First-principles data

| Formula | Symmetry | Case | Method | Calculated band gap Eg [eV] |
|---|---|---|---|---|
| TeS₂ | #5 | at 2 GPa | HSE06 | 1.6 |